Ba$_{2}$YInO$_{5}$ in Cmc2$_{1}$, hole-type charge carriers by r²SCAN + spin-orbit coupling (remark: The holes are so heavy that they may hop rather than move in bands, which the calculation assumes) -> maximum PF/τ at 300 K 4.8 ×10¹⁰ W/(m K² s), maximum PF/τ at 600 K 8.0 ×10¹⁰ W/(m K² s), maximum PF/τ at 900 K 8.7 ×10¹⁰ W/(m K² s)
TaB in Cmcm, CB electrons by HSE06 + spin-orbit coupling -> maximum PF/τ at 300 K 7.2 ×10¹⁰ W/(m K² s), maximum PF/τ at 600 K 25 ×10¹⁰ W/(m K² s), maximum PF/τ at 900 K 48 ×10¹⁰ W/(m K² s)
SrSeO$_{4}$ in P2$_{1}$/c, CB electrons by r²SCAN + spin-orbit coupling -> maximum PF/τ at 300 K 3.0 ×10¹⁰ W/(m K² s), maximum PF/τ at 600 K 8.1 ×10¹⁰ W/(m K² s), maximum PF/τ at 900 K 14 ×10¹⁰ W/(m K² s)
Sr$_{3}$P$_{4}$ in Fdd2, CB electrons by HSE06 + spin-orbit coupling -> maximum PF/τ at 300 K 14 ×10¹⁰ W/(m K² s), maximum PF/τ at 600 K 30 ×10¹⁰ W/(m K² s), maximum PF/τ at 900 K 41 ×10¹⁰ W/(m K² s)
Bi$_{2}$Al$_{4}$O$_{9}$ in Pbam, CB electrons by r²SCAN + spin-orbit coupling -> maximum PF/τ at 300 K 3.7 ×10¹⁰ W/(m K² s), maximum PF/τ at 600 K 11 ×10¹⁰ W/(m K² s), maximum PF/τ at 900 K 20 ×10¹⁰ W/(m K² s)
CaPtSi in P2$_{1}$3, hole-type charge carriers by HSE06 + spin-orbit coupling -> maximum PF/τ at 300 K 1.1 ×10¹⁰ W/(m K² s), maximum PF/τ at 600 K 3.9 ×10¹⁰ W/(m K² s), maximum PF/τ at 900 K 8.2 ×10¹⁰ W/(m K² s)
BaAl$_{2}$Te$_{2}$Se$_{2}$ in Cccm, hole-type charge carriers by HSE06 + spin-orbit coupling -> maximum PF/τ at 300 K 7.0 ×10¹⁰ W/(m K² s), maximum PF/τ at 600 K 16 ×10¹⁰ W/(m K² s), maximum PF/τ at 900 K 24 ×10¹⁰ W/(m K² s)
orthorhombic Ca$_{2}$Si in Pnma, CB electrons by HSE06 + spin-orbit coupling -> maximum PF/τ at 300 K 8.5 ×10¹⁰ W/(m K² s), maximum PF/τ at 600 K 26 ×10¹⁰ W/(m K² s), maximum PF/τ at 900 K 48 ×10¹⁰ W/(m K² s)
Mg$_{3}$Te$_{2}$Se in Cc, CB electrons by r²SCAN + spin-orbit coupling -> maximum PF/τ at 300 K with a Seebeck coefficient of at least 100 μV/K in magnitude 1.9 ×10¹⁰ W/(m K² s), maximum PF/τ at 600 K with a Seebeck coefficient of at least 100 μV/K in magnitude 25 ×10¹⁰ W/(m K² s)
rock-salt MgSe in Fm-3m, electrons by r²SCAN + spin-orbit coupling -> maximum PF/τ at 300 K 7.2 ×10¹⁰ W/(m K² s), maximum PF/τ at 600 K 20 ×10¹⁰ W/(m K² s), maximum PF/τ at 900 K 36 ×10¹⁰ W/(m K² s)
ScNiP in Pnma, holes by HSE06 + spin-orbit coupling -> maximum PF/τ at 300 K 5.5 ×10¹⁰ W/(m K² s), maximum PF/τ at 600 K 8.4 ×10¹⁰ W/(m K² s), maximum PF/τ at 900 K 14 ×10¹⁰ W/(m K² s)
calcium ferrite-type CaAl$_{2}$O$_{4}$ in Pnma, CB electrons by r²SCAN + spin-orbit coupling -> maximum PF/τ at 300 K 5.5 ×10¹⁰ W/(m K² s), maximum PF/τ at 600 K 15 ×10¹⁰ W/(m K² s), maximum PF/τ at 900 K 28 ×10¹⁰ W/(m K² s)